Calculated properties

1. BaCuAgSnS₃Se [P1]: DFT (r2SCAN) (remark: doubtful: the cell and its end members may not have kept one structure) energy of mixing ΔE_mix (reference states: BaAg₂SnS₃Se and BaCu₂SnS₃Se, both in space group P1) 4.419 meV per atom